Calculated properties

According to r2SCAN, AgBS2 [R3c] has a constant-volume specific heat capacity at 298 K of 0.432 kJ/(kg K).
At the HISS+SOC level, the (110) surface of BaHfSe3 [Cmcm] (10.0 Å film) (remark: doubtful: it includes the strain energy of another functional's geometry) shows an E_surf of 0.31 J m⁻².
At the r2SCAN+rVV10 level, Cr on the vanadium site in B2 VRu (sublattice concentration 1/16) shows a maximum site-projected spin moment of 3.111 μB.
According to PBEsol, TaCo5 [Cmmm] (FM) has a formation enthalpy of -0.11 eV/atom.
At the PBEsol level, MnLi2SiTe4 [I-42m] shows a density of 4.374 g/cm³, a mean nearest-neighbour distance of 2.592 Å, an a-axis lattice constant of 6.040 Å, a lattice constant c of 12.64 Å and a ⟨dNN⟩ (Mn site, 4-fold coordination) of 2.697 Å.
According to HSE06 + SOC, free carriers (electrons) in actinium oxide (Ac2O3) [P-3m1] has a Seebeck coefficient (1e+18 cm⁻³ doping, 600 K) of -450 μV K⁻¹, a Seebeck coefficient (1e+19 cm⁻³ doping, 600 K) of -260 μV K⁻¹, a Seebeck coefficient (1e+20 cm⁻³ doping, 600 K) of -136 μV K⁻¹ and a Seebeck coefficient (1e+21 cm⁻³ doping, 600 K) of -112 μV K⁻¹.
At the r2SCAN level, FeCo2 [C2/m] shows a ρλ along the worst axis of 7.81 ×10⁻¹⁶ Ω m² and a spin polarization of the current of 62 %.
According to r2SCAN+rVV10, AuBO3 [P21/c] has an in-plane effective electron mass m*e,∥ of 0.74 mₑ, a density-of-states mass of conduction electrons of 2.8 mₑ, an effective DOS Nc (T = 300 K) of 1.2e+20 cm⁻³, a spacing of the two lowest CBs of 0.00 eV, a hole effective mass mp* of 3.6 mₑ and a hole mass mh along the layers of 2.9 mₑ.
At the r2SCAN level, Sc4Ru2Zn [R-3m] shows a ħω_p of 3.66 eV, an rms electron group velocity at EF of 3.72 ×10⁵ m/s, a ρ0λ product of 14.5 ×10⁻¹⁶ Ω m², a minimum plasma frequency of 3.30 eV, an ωp,max of 3.82 eV and a resistivity × MFP along the best axis of 13.4 ×10⁻¹⁶ Ω m².
According to strained cells' stresses (r2SCAN+rVV10), NaLuTe2 [R-3m] has an input longitudinal modulus for the AMSET calculation of 67 GPa.
According to r2SCAN, Ca6AuIn5 [Cmmm] has a ρλ along the worst axis of 16.5 ×10⁻¹⁶ Ω m².
According to r2SCAN with HSE06 band edges, La on the Ca site in Ca4GeP4 [P42/nmc] (Δμ at the growth limit of lowest defect ΔHf) (remark: further charges may be stable) has an E_f(q = +1, EF = E_VBM) of -0.23 eV and an E_f(q = 0, EF = E_VBM) of 0.55 eV.
According to r2SCAN with HSE06 band edges, Li on the Mg site in trirutile-type magnesium tantalate (Δμ at the growth limit of lowest defect ΔHf) (remark: further charges may be stable) has an E_f(q = -1, EF = E_VBM) of 2.46 eV.
At the r2SCAN+rVV10 level, Cu2Ga2Te3Se [C2] shows a Bader volume averaged over Cu sites of 16.4 Å3, a Bader volume averaged over Ga sites of 17.2 Å3, a Bader volume averaged over Te sites of 35.8 Å3 and a Bader volume averaged over Se sites of 29.3 Å3.
According to r2SCAN+rVV10 with HSE06 band edges, P63mc BeO(0001)B on R-3m Ba3P2O8(0001), fit 2 has an Ev(BeO) - Ev(Ba3P2O8) of -0.888 eV and an Ec(BeO) - Ec(Ba3P2O8) of 1.65 eV.
According to r2SCAN with HSE06 band edges, F on the Se site in rock salt magnesium selenide has a (+1/0) thermodynamic transition level above the valence band edge of 2.64 eV and a (+1/0) thermodynamic transition level below the conduction band edge of 0.01 eV.